compound; symmetry; theory; result
trigonal Mg₂YS₃; P3̄m1, no. 164; r2SCAN; "T_vis of a 10 nm film 86 %; bandwidth of hyperbolic dispersion 1.05 eV; mean imaginary dielectric constant ε₂ due to interband transitions at wavelengths of 800 to 2500 nm 0.17"
triclinic MgRbAsBr₅Cl; P1, no. 1; PBEsol; "average high-frequency dielectric constant 3.571; n∞ (orientational average) 1.890"